Calculated properties

Task: estimate the r2SCAN shifted to the HSE06 gap result for NaAsTeO5 [P-1].
Answer: refractive index at long wavelengths 1.87, electronic permittivity 3.50, refractive index at 589 nm 1.92, birefringence at long wavelengths 0.145, birefringence at 589 nm 0.169 and Abbe number 28